At the r²SCAN level, InLiNaF5 (No. 15) shows an energy above hull of 24 meV/atom, a cohesive energy of 4.13 eV/atom and a density of 3.66 g/cm³. According to r²SCAN, a neutral Si-site vacancy (V_Si) in Cu4Zr3Si4 (No. 71) (4i site at (0, 0, 0.22), Si-rich conditions) has a formation energy of 2.3 eV. According to r²SCAN, Mn4CeS8 (No. 166) has a net magnetic moment of 0.1 μB per atom. At the r²SCAN level, SrRh2Ga3 (Cmcm) shows a bulk modulus of 102 GPa. At the r²SCAN level, YPt2Al (Pnma) shows a computed band gap with spin-orbit coupling of 0.00 eV. At the r²SCAN+rVV10 and r²SCAN level, AgLaSrTe3 (No. 63) shows a strongest Raman line of 133 cm-1, a strongest Raman line percent of area of 33, a strongest Raman line efficiency of 1100 ×10⁻⁹ per cm per sr, a total Raman efficiency of 3300 ×10⁻⁹ per cm per sr and a mean electronic permittivity of 7.68. At the PET-OMAD-S (machine-learned potential) level, C5Si3 (No. 38) shows a lowest optical phonon at the zone centre (negative if imaginary) of 154.0 cm⁻¹. According to r²SCAN+rVV10 with HSE06 band edges, ThN(111)/Sr2NBr(10-14) (remark: this method failed a lab check: a barrier's change between two metals on one substrate) has an electron barrier of 2.12 eV and a hole barrier of 0.761 eV. At the LDA level, Tl2YLaTe2S2 (No. 10) (remark: doubtful: it includes the strain energy of another functional's geometry) shows an energy of mixing from LaYTl2S4 and LaYTl2Te4 in the P2/m structure of 83.67 meV/atom. According to r²SCAN, MgTaNbO6 (P-31c) has a distance to the next valence band of 0.00 eV. According to r²SCAN+rVV10 with HSE06 band edges, Al(111)/Mg2Ge(110), fit 4 (remark: this method failed a lab check: a barrier's change between two metals on one substrate) has an electron barrier of -0.0186 eV and a hole barrier of 0.440 eV. According to HSE, a F-on-O substitution (F_O) in amorphous O66.67Hf16.67Si16.67 (remark: this method failed its lab check; a learned potential made the glass) has a standard deviation over sites of the transition level above valence band (+1/0) of 0.33 eV, a standard deviation over sites of the transition level above valence band (0/-1) of 0.63 eV and a standard deviation over sites of the transition level above valence band (+1/-1) of 0.33 eV. According to HSE, PuMnKBr6 (No. 163) has a sizes of the largest moments within atomic spheres (Pu) of 4.79 μB and a sizes of the largest moments within atomic spheres (Mn) of 4.57 μB. According to r²SCAN, the interface between NiSi and Si(001), with interfacial Sc has an interface energy of 0.97 J/m². At the r²SCAN level, Zn3Cu2NiHf3 (No. 189) shows a computed band gap of 0.0 eV. According to r²SCAN, Pd8Fe2Ti (No. 12) has a volume of 15 Å³ per atom. At the r²SCAN level, Zn2PtNi (No. 139) shows a resistivity times mean free path along worst axis of 13.3 ×10⁻¹⁶ Ω m². At the rVV10 level, H3OI (No. 160) (remark: doubtful: it relaxed to a cell whose proportions differ from the given one's by over 8%) shows a formation energy of -0.8 eV per atom. According to GGA-PBEsol, a Br-on-B substitution (Br_B) in τ-Al3Co20B6 (1 out of 6) has a density of states within about 0.4 eV of the Fermi level of 1.083 states/eV per atom, a spin polarisation near the Fermi level of -39.61 % and a largest spin moment on one atom of 1.217 μB. According to r²SCAN, the (0 1 -2) face of Zr6PrSb7O24 (No. 1) has a surface energy of 1.0 J/m². According to GGA-PBEsol, Ga2AlAu3O6 (No. 12) has a lowest optical phonon at the zone centre (negative if imaginary) of 99.99 cm⁻¹. At the r²SCAN level, Mg5ZrIr6 (Cmmm) shows a mean Bader basin volume (Mg) of 4.8 Å³, a mean Bader basin volume (Zr) of 11.5 Å³ and a mean Bader basin volume (Ir) of 24.5 Å³. According to HSE, Ca2ZnO3 (P-3m1) has a computed band gap of 4.7 eV. At the r²SCAN level, CuPd4 (No. 139) shows a nearest neighbours (Pd–Cu) of 2.61 Å and a nearest neighbours (Pd–Pd) of 2.76 Å. According to vdW-DF-C09, CuTi2Zr (No. 123) has a volume of 17 Å³ per atom. According to r²SCAN, the interface between NbGe2 and Si(111) has an interface energy of 1.25 J/m². According to HSE, Ag3GdCl6 (No. 5) has a computed band gap of 3.8 eV. According to mBEEF, CoPTe (No. 29) has a computed band gap of 0.6 eV. At the r²SCAN+rVV10 level, C16H18AuCl2NO2 (No. 2) shows a formation energy of -0.2 eV per atom. According to r²SCAN, V2Ti2C3 (No. 12) has a bulk modulus of 214 GPa. At the r²SCAN+rVV10 level, amorphous Al2O3–TiO2 (62.6 mol% Al2O3, 37.4 mol% TiO2) (remark: a learned potential made the glass) shows a density of 3.38 g/cm³. At the r²SCAN level, Gd5O4(TeO3)2Cl3 (C2/m) shows a nearest neighbours (Te–O) of 1.83 Å, a nearest neighbours (Gd–O) of 2.19 Å and a nearest neighbours (Gd–Cl) of 2.90 Å.